First-principles data

Formula & Symmetry & Functional & Zr-4d N(E_F) per eV per Zr atom & Cr-3d N(E_F) per eV per Cr atom & Ni-3d N(E_F) per eV per Ni atom & C-2p N(E_F) per eV per C atom \\
\hline
Zr2Cr4Ni3C3 & C2/c & r2SCAN & 0.44 & 0.83 & 0.55 & 0.14 \\